{"compound": "TaNbSe2S4", "space_group": "P2_1/m, monoclinic", "method": "r2SCAN+rVV10", "cell volume V [Å³]": 314.9, "number of formula units Z": 2}
{"compound": "YSbSe4", "space_group": "Pnma, orthorhombic", "method": "r2SCAN+rVV10", "unit cell volume (24 atoms) [Å³]": 631.9, "volume per atom [Å³]": 26.33}
{"compound": "LuAP", "space_group": "Cm, monoclinic", "method": "PBE", "volume of the conventional unit cell [Å³]": 245.0, "number of formula units Z": 4}
{"compound": "CaAlAs", "space_group": "I4/mmm", "method": "PET-OMAD-S (machine-learned potential)", "volume of the conventional unit cell (Z = 4) [Å³]": 249.5, "volume per atom [Å³]": 20.79}
{"compound": "NaRbO2", "space_group": "Imm2", "method": "r²SCAN", "unit cell volume [Å³]": 152.8, "number of formula units Z": 2}
{"compound": "UMn2Ge2", "space_group": "I4/mmm, tetragonal", "method": "PBE", "unit cell volume [Å³]": 166.1, "number of atoms in the cell": 10}
{"compound": "InGa6P5As2", "space_group": "R3m, rhombohedral", "method": "PBEsol", "unit cell volume (hexagonal axes, Z = 3) [Å³]": 904.1, "volume per atom [Å³]": 21.53}
{"compound": "Mg4Pt2GaGe", "space_group": "P-6m2, hexagonal", "method": "mBEEF", "unit cell volume (Z = 1) [Å³]": 139.0}
{"compound": "Hf2CrN", "space_group": "R-3m", "method": "PBEsol", "unit-cell volume (hexagonal axes) [Å³]": 173.9, "number of atoms in the cell": 12}
{"compound": "MgCd4ZnSe6", "space_group": "Pm", "method": "MACE-MPA-0 (machine-learned potential)", "unit cell volume (12 atoms) [Å³]": 342.3, "volume per atom [Å³]": 28.53}
{"compound": "CuPtAsI", "space_group": "P3m1", "method": "PBE", "remark": "doubtful", "volume of the conventional unit cell [Å³]": 88.84, "number of atoms in the cell": 4}
{"compound": "COS", "space_group": "R3m", "method": "MACE-MPA-0+D3(BJ) (machine-learned potential)", "unit cell volume (hexagonal axes) [Å³]": 209.2, "number of atoms in the cell": 9}